Computed values

AlFe4Hf5 (P4/mmm)
functional: r²SCAN
remark: doubtful
volume of the conventional unit cell: 161.9 Å³
number of atoms in the cell: 10

Rb3SbSe2F4 (C2)
functional: r2SCAN+rVV10
unit cell volume: 482.4 Å³
number of atoms in the cell: 20

Ga3AsSb2 (P-3m1)
functional: r²SCAN
volume of the unit cell: 132.5 Å³
number of formula units Z: 1
volume per atom: 22.08 Å³

Ti2ZrNbSi8 (Amm2)
functional: MACE-MPA-0 (machine-learned potential)
unit cell volume (24 atoms): 361.7 Å³

Al17Ir19Si25 (I-4m2)
functional: r²SCAN
cell volume V: 1841 Å³
number of formula units Z: 2

In3B2As2Sb3 (R3m)
functional: r²SCAN
volume of the conventional unit cell (hexagonal axes): 787.9 Å³
number of atoms in the cell: 30

MgLiKS2 (I-4m2)
functional: TM
unit-cell volume (Z = 2): 214.5 Å³
volume per atom: 21.45 Å³

HfYN2 (R-3m)
functional: r²SCAN
cell volume (hexagonal axes): 154.5 Å³
number of formula units Z: 3
volume per atom: 12.88 Å³